Simulation summary

Formula; Space group; Method; Result
MoTa2Hf; P4/mmm; r2SCAN; "ε_2^inter(0.5 eV) 57; ε_2^inter(0.75 eV) 44; ε_2^inter(1 eV) 24; ε_2^inter(1.25 eV) 16; ε_2^inter(1.5 eV) 17; ε_2^inter(2 eV) 23"
CaY2Si6; P6/mmm; r2SCAN; "ε_2^inter(0.5 eV) 61; ε_2^inter(0.75 eV) 55; ε_2^inter(1 eV) 45; ε_2^inter(1.25 eV) 39; ε_2^inter(1.5 eV) 33; ε_2^inter(2 eV) 15"
IrMg2Ca; Pnma; r2SCAN; "ε_2^inter(3 eV) 9.1; ε_2^inter(5 eV) 4.0"
GaZn2Ta; P4/mmm; r2SCAN; "ε_2^inter(0.5 eV) 14; ε_2^inter(0.75 eV) 13; ε_2^inter(1 eV) 10; ε_2^inter(1.25 eV) 10; ε_2^inter(1.5 eV) 12; ε_2^inter(2 eV) 14"
In2Ag2Mg2Ba; R-3m; r2SCAN; "ε_2^inter(0.5 eV) 76; ε_2^inter(0.75 eV) 43; ε_2^inter(1 eV) 28; ε_2^inter(1.25 eV) 20; ε_2^inter(1.5 eV) 14; ε_2^inter(2 eV) 10"
Pd2Rh; Immm; r2SCAN; "ε_2^inter(0.5 eV) 78; ε_2^inter(0.75 eV) 78; ε_2^inter(1 eV) 80; ε_2^inter(1.25 eV) 51; ε_2^inter(1.5 eV) 38; ε_2^inter(2 eV) 24"
Ag5Sb; Cmmm; r2SCAN; "ε_2^inter(0.5 eV) 68; ε_2^inter(0.75 eV) 35; ε_2^inter(1 eV) 28; ε_2^inter(1.25 eV) 24; ε_2^inter(1.5 eV) 18; ε_2^inter(2 eV) 15"
Zn2LaCa2Si2; R-3m; r2SCAN+rVV10; "ε_2^inter(0.5 eV) 29; ε_2^inter(0.75 eV) 30; ε_2^inter(1 eV) 21; ε_2^inter(1.25 eV) 16; ε_2^inter(1.5 eV) 15; ε_2^inter(2 eV) 15"
Ag3Te2; P-421m; r2SCAN+rVV10; "ε_2^inter(3 eV) 5.7; ε_2^inter(5 eV) 9.2"
Ga4Rh2RuY; R-3m; r2SCAN; "ε_2^inter(0.5 eV) 28; ε_2^inter(0.75 eV) 25; ε_2^inter(1 eV) 26; ε_2^inter(1.25 eV) 21; ε_2^inter(1.5 eV) 27; ε_2^inter(2 eV) 18"
Ga2AgMg2; C2/m; r2SCAN; "ε_2^inter(3 eV) 13; ε_2^inter(5 eV) 2.8"
In4NiNd; Cmcm; r2SCAN; "ε_2^inter(0.5 eV) 72; ε_2^inter(0.75 eV) 48; ε_2^inter(1 eV) 42; ε_2^inter(1.25 eV) 35; ε_2^inter(1.5 eV) 30; ε_2^inter(2 eV) 27"
GaNbTaC; P6_3mc; r2SCAN; "ε_2^inter(0.5 eV) 27; ε_2^inter(0.75 eV) 27; ε_2^inter(1 eV) 24; ε_2^inter(1.25 eV) 23; ε_2^inter(1.5 eV) 20; ε_2^inter(2 eV) 16"
Zr4Ag3; I4/mmm; r2SCAN; "ε_2^inter(3 eV) 14; ε_2^inter(5 eV) 6.4"
ordered Sr0.25Ca0.75Ag2; R3m; r2SCAN; "ε_2^inter(3 eV) 2.4; ε_2^inter(5 eV) 4.6"
MoNb8Ti2; C2/m; r2SCAN; "ε_2^inter(0.5 eV) 195; ε_2^inter(0.75 eV) 76; ε_2^inter(1 eV) 36; ε_2^inter(1.25 eV) 24; ε_2^inter(1.5 eV) 19; ε_2^inter(2 eV) 19"